Calculated properties

CsCrF₄ (No. 189) / r2SCAN+U / average on-site plus induced spin moment μs per Cr 3 μB
AgHfGe₂O₇ (No. 5) / DFT-r2SCAN / average on-site plus induced spin moment μs per Ag 1 μB
V₂CrGe₆ (No. 21) / DFT-r2SCAN / average on-site plus induced spin moment μs per Cr 1.97 μB
NiIrPt₂ (No. 160) / DFT-r2SCAN / average on-site plus induced spin moment μs per Ni 0.91 μB
MnGeF₆ (No. 14) / r2SCAN+U / average on-site plus induced spin moment μs per Mn 5 μB
double perovskite LiLa₂ReO₆ / DFT-r2SCAN / average on-site plus induced spin moment μs per Re 2 μB
Ag₂CuPtO₄ (No. 10) / DFT-r2SCAN / average on-site plus induced spin moment μs per Cu 0.75 μB
Ag₂GaCrF₈ (No. 65) / r2SCAN+U / average on-site plus induced spin moment μs per Cr 3 μB
CuCoV₂O₇ (No. 1) / r2SCAN+U / average on-site plus induced spin moment μs per Cu 1 μB / average on-site plus induced spin moment μs per Co 3 μB
Sc3ZrCu4 (P4/mmm) / DFT-r2SCAN / average on-site plus induced spin moment μs per Zr 0.73 μB
Y2MnZnC (P4/mmm) / DFT-r2SCAN (remark: With all its spins parallel, the crystal lies 246 meV per spin above this order in r2SCAN, which is far more than in the model. So its spins don't follow the model, and none of these values can be relied on) / average on-site plus induced spin moment μs per Mn 2.52 μB
Ca₂FeWO₆ (No. 2) / r2SCAN+U / average on-site plus induced spin moment μs per Fe 4 μB